Calculated properties

According to PET-OMAD-S (machine-learned potential), CaHgO2 in No. 166 has a lowest optical phonon frequency at Γ (imaginary shown as negative) of 120.8 cm-1, an average linear CTE at room temperature of 8.658 ppm/K, a linear thermal expansivity normal to the c-axis at room temperature of 11.46 ppm/K, a linear expansion coefficient α∥c at room temperature of 3.060 ppm/K, an average Grüneisen parameter at room temperature of 0.848 and a constant-pressure heat capacity at room temperature of 84.08 J/(mol K).
At the r2SCAN level, Ba2Lu2O5 in Ima2 shows a phonon contribution to the entropy (T = 50 K) of 29.7 J/(mol K), a phonon contribution to the entropy (T = 100 K) of 86.4 J/(mol K), a phonon contribution to the entropy (T = 200 K) of 184.5 J/(mol K), a phonon contribution to the entropy (T = 298 K) of 257.4 J/(mol K), a phonon contribution to the entropy (T = 600 K) of 401.4 J/(mol K) and a phonon contribution to the entropy (T = 1000 K) of 513.0 J/(mol K).
At the r2SCAN level, LaPd4GaAl2 in No. 166 shows an E_hull of 98 meV per atom, a cohesive energy per atom of 4.61 eV per atom, a density of states at the Fermi energy of 0.45 per eV per atom, an unenhanced Sommerfeld coefficient γ of 8.48 mJ/(mol K²) and a calculated density of 8.03 g/cm3.
According to r2SCAN, Sr2Pd6In in C2/m has an E_hull of 61 meV per atom, a cohesive energy per atom of 3.97 eV per atom, a density of states at the Fermi energy of 0.32 per eV per atom, an unenhanced Sommerfeld coefficient γ of 6.84 mJ/(mol K²) and a calculated density of 8.48 g/cm3.
According to r²SCAN, harmonic, at constant volume, Ag3TaTe4 in P-43m has a CV(298 K) from r2SCAN harmonic phonons of 193.6 J/(mol K).
According to PBEsol+DMFT, Fe3Al2Si in No. 164 (+2% biaxial strain in the (0001) plane, other dimensions held) has a Sommerfeld coefficient of 23.358 mJ/(mol K²).
At the r²SCAN+rVV10 level, amorphous Si45Ba30B18La7 oxide (remark: a learned potential made the glass) shows a phonon entropy Sph (T = 300 K) of 2.35 k_B per atom and a ZPVE of 89.2 meV per atom.
According to r2SCAN, Li3PaU2S6 in No. 12 has an E_hull of 41 meV per atom, a cohesive energy per atom of 5.04 eV per atom, a density of states at the Fermi energy of 0.25 per eV per atom, an unenhanced Sommerfeld coefficient γ of 7.2 mJ/(mol K²), a calculated density of 6.15 g/cm3 and a DFT+SOC formation energy of -1.724 eV per atom.
At the r2SCAN level, Zr2TiNi3PdAs4 in Pm shows an E_hull of 55 meV per atom, a cohesive energy per atom of 4.95 eV per atom, a density of states at the Fermi energy of 0.21 per eV per atom, an unenhanced Sommerfeld coefficient γ of 5.3 mJ/(mol K²) and a calculated density of 7.59 g/cm3.
At the PBEsol+DMFT level, alpha-Co in No. 194 (+4.5% shear strain between [1-100] and [0001]) shows a Sommerfeld coefficient of 12.79 mJ/(mol K²). Experiment gives unstrained Co (P63/mmc) a Sommerfeld coefficient of 4.74 mJ/(mol K²) (low-temperature calorimetry).
According to PBEsol+DMFT, Ni3In2Te2 in No. 12 (+1% biaxial strain in the (100) plane) has a Sommerfeld coefficient of 8.708 mJ/(mol K²).
At the PBEsol+DMFT level, CoPt4Ni in No. 123 (+1.5% uniaxial strain along [100]) shows a Sommerfeld coefficient of 70.62 mJ/(mol K²).
According to PET-OMAD-S (machine-learned potential), CaZrN2 in No. 166 has an entropy at 298.15 K of 73.40 J/(mol K).
At the r2SCAN level, Y2Ru2Zn15 in No. 166 shows an E_hull of 21 meV per atom, a cohesive energy per atom of 2.52 eV per atom, a density of states at the Fermi energy of 0.26 per eV per atom, an unenhanced Sommerfeld coefficient γ of 11.6 mJ/(mol K²) and a calculated density of 7.77 g/cm3.
At the PBEsol+DMFT level, Co3PtNi2 in No. 141 (+2.4% biaxial strain in the (001) plane, other dimensions held) shows a Sommerfeld coefficient of 178.92 mJ/(mol K²).
According to r2SCAN, ordered Mg2In0.5Ga2.5 in No. 123 has an E_hull of 87 meV per atom, a cohesive energy per atom of 2.41 eV per atom, a density of states at the Fermi energy of 0.34 per eV per atom, an unenhanced Sommerfeld coefficient γ of 4.05 mJ/(mol K²) and a calculated density of 4.84 g/cm3.